Formula, Theory, Remark, Result
"Cu₂O grown in a hydrogen ambient (10^0 bar, 860 °C, anion share 1) with Sr at a doping level of 10^15 cm⁻³ and given a post-growth anneal at 500 °C", our DFT code (r2SCAN), "hydrogen from H2 or its compound with the anion, whichever gives it the lower chemical potential", log₁₀ of the hole density in cm⁻³ 20.23; log10 of the compensating charge concentration in cm⁻³ 15.97
4H-SiC co-doped with Al (10^20.5 cm⁻³) and Ge (10^19.8 cm⁻³) and grown at 2200 °C with an anion share of 0.9, VASP (PBEsol with hybrid band edges), -, log₁₀ of the hole density in cm⁻³ 18.19; solid solubility as log10(atoms/cm³) 20.34; supersaturation (μ − μ_sat) 0.127 eV
"Li- and Cd-doped CuI (N_Li = 10^15.1 cm⁻³, N_Cd = 10^15 cm⁻³, T_growth = 100 °C, anion share = 0.75)", VASP (PBEsol with hybrid band edges), -, log₁₀ of the hole density in cm⁻³ 18.15; thermal ionisation energy of the acceptor 0.150 eV; solid solubility as log10(atoms/cm³) 20.87; supersaturation (μ − μ_sat) -0.239 eV
"850 °C-grown GaAs + 30% AlAs alloy (anion share 0.5, Be dopant at 10^19.65 atoms/cm³)", our DFT code (r2SCAN), -, log₁₀ of the hole density in cm⁻³ 19.65; thermal ionisation energy of the acceptor 0.0315 eV; supersaturation (μ − μ_sat) -0.362 eV
"MoSe2 with 40% MoS2, doped with 10^20.6 cm⁻³ Nb, grown at 1100 °C with anion share 0.65", VASP (PBEsol with hybrid band edges), -, log₁₀ of the hole density in cm⁻³ 20.60; thermal ionisation energy of the acceptor 0.159 eV; supersaturation (μ − μ_sat) -0.0138 eV
"CuGaSe2, doped with 10^18.5 cm⁻³ Mg, grown at 950 °C with anion share 1 and copper share 0.7", VASP (PBEsol with hybrid band edges), -, log₁₀ of the hole density in cm⁻³ 18.46
"aluminum-doped 4H-SiC with a doping concentration of 10^20 cm⁻³, annealed at 1200 °C after growth at 1800 °C, an anion share of 1 and a hydrogen pressure of 10^−1 bar", VASP (PBEsol), "hydrogen from H2 or its compound with the anion, whichever gives it the lower chemical potential", log₁₀ of the hole density in cm⁻³ 19.40; thermal ionisation energy of the acceptor 0.160 eV; supersaturation (μ − μ_sat) -0.314 eV
"GaAs grown in a hydrogen ambient (10^−1 bar, 900 °C, anion share 0.5) with Be at a doping level of 10^19.6 cm⁻³ and given a post-growth anneal at 725 °C", VASP (PBEsol), -, log₁₀ of the hole density in cm⁻³ 19.60; solid solubility as log10(atoms/cm³) 20.77; supersaturation (μ − μ_sat) -0.667 eV
"SnSe with Na impurities at 10^18.35 cm⁻³, grown at 300 °C under conditions corresponding to 0.98 on a scale from anion-poor (0) to anion-rich (1)", HSE (33% exact exchange) defect energies in mass action, -, log₁₀ of the hole density in cm⁻³ 18.37; log10 of the compensating charge concentration in cm⁻³ 12.14; supersaturation (μ − μ_sat) -0.0917 eV
Ga-doped Ge (10^16.1 cm⁻³) grown at 580 °C, VASP (PBEsol with hybrid band edges), -, log₁₀ of the hole density in cm⁻³ 16.10; thermal ionisation energy of the acceptor 0.00817 eV
"WS₂ with Ta impurities at 10^19.7 cm⁻³, grown at 800 °C under conditions corresponding to 0.7 on a scale from anion-poor (0) to anion-rich (1)", VASP (PBEsol with hybrid band edges), -, log₁₀ of the hole density in cm⁻³ 18.38; thermal ionisation energy of the acceptor 0.203 eV; solid solubility as log10(atoms/cm³) 20.50; supersaturation (μ − μ_sat) -0.461 eV
"CdTe, doped with 10^20.5 cm⁻³ Cu, grown at 900 °C with anion share 1", VASP (PBEsol with hybrid band edges), -, log₁₀ of the hole density in cm⁻³ 17.95; thermal ionisation energy of the acceptor 0.143 eV; solid solubility as log10(atoms/cm³) 19.57; supersaturation (μ − μ_sat) 0.169 eV